First-principles data

Calculations on orthorhombic Y3Th [No. 62] with DFT-r2SCAN yield a unit cell volume (16 atoms) of 528.0 Å³.

With DFT-r2SCAN, we obtain for Be2HgZnTe4 [Pmm2] a unit cell volume (8 atoms) of 215.9 Å³.

With DFT-r2SCAN, we obtain for trigonal KSi18As6 [No. 162] a unit cell volume of 601.0 Å³ and a number of atoms in the cell of 25.

With DFT-r2SCAN, we obtain for trigonal CsCm(SeO4)2 [No. 147] a unit cell volume of 238.1 Å³, a number of atoms in the cell of 12 and a volume per atom of 19.84 Å³.